Simulation summary

Crystal, Space group, Method, Result
PdRhSb, "P4/nmm, No. 129", DFT-r2SCAN, "n(Rh 4d) per atom summed over filled states 8.5; rhodium 4d band centre (filled states only, Fermi level at zero) -2.65 eV; n(Pd 4d) per atom summed over filled states 9.4; palladium 4d band centre (filled states only, Fermi level at zero) -2.80 eV; n(Sb 5s) per atom summed over filled states 1.6; antimony 5s band centre (filled states only, Fermi level at zero) -10.23 eV"
V5WRu2, I4/mmm, DFT-r2SCAN, "n(V 3d) per atom summed over filled states 3.9; vanadium 3d band centre (filled states only, Fermi level at zero) -2.10 eV; n(W 5d) per atom summed over filled states 5.1; tungsten 5d band centre (filled states only, Fermi level at zero) -2.62 eV; n(Ru 4d) per atom summed over filled states 7.3; ruthenium 4d band centre (filled states only, Fermi level at zero) -3.35 eV"
Gd2RuAl3, P63/mmc, DFT-r2SCAN, "n(Gd 5d) per atom summed over filled states 2.2; gadolinium 5d band centre (filled states only, Fermi level at zero) -2.04 eV; n(Gd 4f) per atom summed over filled states 7.0; gadolinium 4f band centre (filled states only, Fermi level at zero) -5.03 eV; n(Ru 4d) per atom summed over filled states 7.4; ruthenium 4d band centre (filled states only, Fermi level at zero) -1.95 eV"
Sc8C3O4N, "R-3m, No. 166", DFT-r2SCAN, "n(N 2p) per atom summed over filled states 4.3; nitrogen 2p band centre (filled states only, Fermi level at zero) -4.02 eV"
La2Pd3Si, Pmm2, DFT-r2SCAN, "n(Si 3p) per atom summed over filled states 2.8; silicon 3p band centre (filled states only, Fermi level at zero) -2.62 eV"
GaCu2NiY, "Imm2, No. 44", DFT-r2SCAN, "n(Ga 4s) per atom summed over filled states 1.3; gallium 4s band centre (filled states only, Fermi level at zero) -6.78 eV; n(Ga 4p) per atom summed over filled states 2.6; gallium 4p band centre (filled states only, Fermi level at zero) -3.29 eV"
MgFe2(PO4)2(OH)2·8H2O, "P-1, No. 2", r2SCAN+U, "n(O 2p) per atom summed over filled states 5.1; oxygen 2p band centre (filled states only, valence band top at zero) -3.32 eV"
ZnV2, "P21/m, No. 11", DFT-r2SCAN, "n(V 3d) per atom summed over filled states 4.0; vanadium 3d band centre (filled states only, Fermi level at zero) -1.63 eV; n(Zn 3d) per atom summed over filled states 9.9; zinc 3d band centre (filled states only, Fermi level at zero) -7.39 eV"
Rh3BaAs2, "C2/m, No. 12", DFT-r2SCAN, "n(Ba 5p) per atom summed over filled states 6.0; barium 5p band centre (filled states only, Fermi level at zero) -13.87 eV; n(Rh 4d) per atom summed over filled states 8.4; rhodium 4d band centre (filled states only, Fermi level at zero) -2.71 eV; n(As 4s) per atom summed over filled states 1.6; arsenic 4s band centre (filled states only, Fermi level at zero) -11.86 eV"
AlNi2Sc2, "Immm, No. 71", DFT-r2SCAN, "n(Sc 3d) per atom summed over filled states 1.9; scandium 3d band centre (filled states only, Fermi level at zero) -2.09 eV; n(Ni 3d) per atom summed over filled states 8.9; nickel 3d band centre (filled states only, Fermi level at zero) -2.26 eV; n(Al 3p) per atom summed over filled states 2.7; aluminum 3p band centre (filled states only, Fermi level at zero) -2.79 eV"
PuSe2IBr, "P-1, No. 2", r2SCAN+rVV10, "n(Pu 6d) per atom summed over filled states 2.3; n(Pu 5f) per atom summed over filled states 5.1; plutonium 5f band centre (filled states only, valence band top at zero) -1.27 eV; n(Se 4p) per atom summed over filled states 4.1; selenium 4p band centre (filled states only, valence band top at zero) -2.35 eV; n(I 5p) per atom summed over filled states 5.1"
Ni3GeSe5, "P2/m, No. 10", DFT-r2SCAN, "n(Ni 3d) per atom summed over filled states 8.7; nickel 3d band centre (filled states only, Fermi level at zero) -2.64 eV; n(Ge 4s) per atom summed over filled states 1.7; germanium 4s band centre (filled states only, Fermi level at zero) -8.29 eV; n(Ge 4p) per atom summed over filled states 2.5; germanium 4p band centre (filled states only, Fermi level at zero) -3.51 eV"
Cs2La6N2Te7, C2/m, r2SCAN+rVV10, "n(N 2p) per atom summed over filled states 3.8; nitrogen 2p band centre (filled states only, valence band top at zero) -1.40 eV; n(Te 5s) per atom summed over filled states 1.7; tellurium 5s band centre (filled states only, valence band top at zero) -9.72 eV; n(Te 5p) per atom summed over filled states 4.7; tellurium 5p band centre (filled states only, valence band top at zero) -1.26 eV"
Tc3Se4Cl, "P-1, No. 2", r2SCAN+rVV10, "n(Tc 4d) per atom summed over filled states 5.8; technetium 4d band centre (filled states only, valence band top at zero) -3.17 eV; n(Se 4p) per atom summed over filled states 4.2; selenium 4p band centre (filled states only, valence band top at zero) -3.27 eV; n(Cl 3p) per atom summed over filled states 5.4; chlorine 3p band centre (filled states only, valence band top at zero) -2.54 eV"
AgPd9Mn2, "P4/mmm, No. 123", DFT-r2SCAN, "n(Mn 3d) per atom summed over filled states 5.4; manganese 3d band centre (filled states only, Fermi level at zero) -2.90 eV; n(Pd 4d) per atom summed over filled states 9.4; palladium 4d band centre (filled states only, Fermi level at zero) -2.56 eV; n(Ag 4d) per atom summed over filled states 9.8; silver 4d band centre (filled states only, Fermi level at zero) -4.37 eV"
In2NiY5, "Pbam, No. 55", DFT-r2SCAN, "n(In 5p) per atom summed over filled states 2.6; indium 5p band centre (filled states only, Fermi level at zero) -1.53 eV"